ZrSr3Se5 [Cmcm] was studied in r²SCAN, where its unit cell volume equals 1065 Å³ and its number of atoms in the cell equals 36.
Within MACE-MPA-0 (machine-learned potential), ordered Ga0.75In0.25N [Amm2] is found to have a volume of the unit cell (16 atoms) of 202.7 Å³.
Within r²SCAN, SrAg3GaSe4 [Pnna] is found to have a unit cell volume (36 atoms) of 853.6 Å³.
Within SevenNet-0 (machine-learned potential), ScYLa2O6 [P-6m2] is found to have a cell volume (Z = 1) of 197.6 Å³ and a volume per atom of 19.76 Å³.
Within GFN1-xTB (tight binding), ZnHgPb6Se8 [P2/m] is found to have a volume of the conventional unit cell of 401.3 Å³ and a number of formula units Z of 1.
Y2RhZn [P21/m] was studied in r²SCAN, where its unit-cell volume (Z = 2) equals 178.1 Å³.
Within Stillinger-Weber (force field), HgCdSSe [Pmm2] is found to have a volume of the unit cell of 105.6 Å³ and a number of formula units Z of 1.
thorium sesquiselenide [P42/nmc] was studied in r²SCAN, where its volume of the unit cell equals 274.4 Å³, its number of formula units Z equals 2 and its volume per atom equals 27.44 Å³.
cementite-type Cr3C was studied in r²SCAN, where its unit-cell volume (16 atoms) equals 155.8 Å³.
LaCrS3 [Pnma] was studied in HSE, where its volume of the unit cell equals 394.3 Å³ and its number of formula units Z equals 4.
Within GGA-PBEsol, MnLiNaI4 [I-4] is found to have a unit-cell volume (14 atoms) of 550.4 Å³.
Within GGA-PBE, Fe2RuScO6 [R3] is found to have a volume of the conventional unit cell (hexagonal axes) of 324.3 Å³ and a number of atoms in the cell of 30.